| Formula | Symmetry | Case | Functional | Result |
|---|---|---|---|---|
| La2NiPd3Ga2 (10-10) | P3m1, no. 156 | terminated by 2 Ga, with LaNiPd beneath and, on the other side, LaPd2-terminated, with LaNiPd beneath | r²SCAN | averaged surface energy E_surf 1.29 J/m^2; average of the principal surface stresses (mean of both faces, tension positive) 1.3 N/m |
| InAl2As3 (101) | Cc, no. 9 | As-terminated, with InAl2As beneath | r2SCAN+rVV10 | averaged surface energy E_surf 0.88 J/m^2; depth of empty surface states below the conduction band minimum 0.39 eV; average of the principal surface stresses (mean of both faces, tension positive) 0.6 N/m |
| LaMgCu2 (10-11) | P6_3/mmc, no. 194 | Mg-terminated, with La beneath and, on the other side, La-terminated, with Cu beneath | r²SCAN | averaged surface energy E_surf 1.17 J/m^2; average of the principal surface stresses (mean of both faces, tension positive) 1.3 N/m |
| LaNi2Al3 (100) | Cmcm, no. 63 | LaAl-terminated, with NiAl beneath and, on the other side, NiAl-terminated, with NiAl beneath | r²SCAN | averaged surface energy E_surf 1.53 J/m^2; average of the principal surface stresses (mean of both faces, tension positive) 0.8 N/m |
| Ba2In3Sn (100) | Cm, no. 8 | Ba-terminated, with In beneath | r²SCAN | averaged surface energy E_surf 0.55 J/m^2; average of the principal surface stresses (mean of both faces, tension positive) 0.3 N/m |
| NdRhSi2 (010) | Cmcm, no. 63 | terminated by half a plane of Nd, with Rh beneath and, on the other side, terminated by half a plane of Nd, with Si beneath | r²SCAN | averaged surface energy E_surf 1.81 J/m^2; average of the principal surface stresses (mean of both faces, tension positive) 2.4 N/m |
| NdAu3Al7 | R-3c | (10-11) surface, ending in AuAl over Nd and, on the other side, ending in Al over Al, AuAl and Al | r²SCAN | averaged surface energy E_surf 1.36 J/m^2; average of the principal surface stresses (mean of both faces, tension positive) 0.5 N/m |
| Ta3Ru5B2 (210) | P4/mbm, no. 127 | terminated by 2 Ru (out of Ru2B2), with Ta beneath and, on the other side, terminated by 2 B (out of Ru2B2), with Ru beneath | r²SCAN | averaged surface energy E_surf 3.22 J/m^2; average of the principal surface stresses (mean of both faces, tension positive) 1.4 N/m |